{"formula": "hexagonal Ti3TaCN3", "sg": "No. 187", "xc": "PBEsol", "cell volume V (Z = 1) [Å³]": 91.76}
{"formula": "monoclinic SnZrCa2N4", "sg": "No. 10", "xc": "MACE-MPA-0 (machine-learned potential)", "cell volume V (Z = 1) [Å³]": 107.8, "volume per atom [Å³]": 13.47}
{"formula": "tetragonal CuAuTiHf", "sg": "No. 99", "xc": "r²SCAN+rVV10", "cell volume V (4 atoms) [Å³]": 66.09}
{"formula": "ZrTa2O7", "sg": "Pnma", "xc": "r²SCAN+rVV10", "cell volume V (40 atoms) [Å³]": 490.0}
{"formula": "monoclinic MoWSTe2Se", "sg": "No. 6", "xc": "HSE06+D3", "cell volume V (6 atoms) [Å³]": 134.9}
{"formula": "tetragonal SnSi3", "sg": "No. 122", "xc": "PET-OMAD-S (machine-learned potential)", "cell volume V [Å³]": 288.8, "number of formula units Z": 4, "volume per atom [Å³]": 18.05}
{"formula": "rhombohedral GaCu2La", "sg": "No. 166", "xc": "MACE-MPA-0 (machine-learned potential)", "cell volume V (hexagonal axes, 12 atoms) [Å³]": 239.0, "volume per atom [Å³]": 19.92}
{"formula": "RuCd2", "sg": "P4/mmm", "xc": "LDA", "cell volume V [Å³]": 60.54, "number of formula units Z": 1}
{"formula": "tetragonal ZnSrF4", "sg": "No. 88", "xc": "vdW-DF2", "cell volume V [Å³]": 371.2, "number of formula units Z": 4, "volume per atom [Å³]": 15.47}
{"formula": "monoclinic NiCu6Y2Ba4O15", "sg": "No. 8", "xc": "r²SCAN+U", "cell volume V [Å³]": 1502, "number of atoms in the cell": 112}
{"formula": "monoclinic AgCuLa2Zn2P4", "sg": "No. 8", "xc": "MACE-MPA-0 (machine-learned potential)", "cell volume V (Z = 2) [Å³]": 405.6}
{"formula": "monoclinic Ba2SeS2", "sg": "No. 12", "xc": "PET-OMat-S (machine-learned potential)", "cell volume V (10 atoms) [Å³]": 319.6}